Within r2SCAN+rVV10, monoclinic AuCuBa₃ [C2/m] is found to have a magnetisation of 0.013 T and a spin polarisation at Fermi level of -3 %.

Within r2SCAN+rVV10, rhombohedral FeLa [R3̄m] is found to have a density of 6.64 g/cm³.

triclinic Cr₃Rb₃Se₂S₄ [P1] was studied in MS-B86bl (remark: doubtful), where its electron effective mass equals 0.57 electron masses.

Within r²SCAN, Sr3YIrO6 [R-3c] is found to have a highest phonon frequency of 601 cm-1, a highest longitudinal phonon frequency at gamma of 601 cm-1, a mean phonon frequency of 287 cm-1, a Debye temperature of the mean phonon frequency of 551 K, a widest phonon gap of 14 cm-1 and a zero point energy of 53.5 meV/atom.

Within r²SCAN, hexagonal VTi₆Sb₂ [P6̄2m] is found to have a mean Bader charge (Ti) of 0.91 e, a mean Bader charge (V) of -1.86 e and a mean Bader charge (Sb) of -1.79 e.

the orthorhombic NiY₂BaO₅(100) surface [Immm] (NiY2BaO5 termination above NiY2BaO5, from the bulk band edges) was studied in HSE, where its surface ionization energy equals 4.56 eV.

Ba3Ho4O9 [R32] was studied in r²SCAN, where its refractive indices for light polarised (across c) equals 1.972 and its refractive indices for light polarised (along c) equals 2.001.

A neutral nitrogen-site vacancy (V_{N}) (next to 3 Nb and 2 Ta) in trigonal NbTaN₂ [P321] (36-atom cell, μi = μi(pure element)) was studied in HSE (remark: doubtful: it includes the strain energy of another functional's geometry), where its formation energy equals 3.49 eV.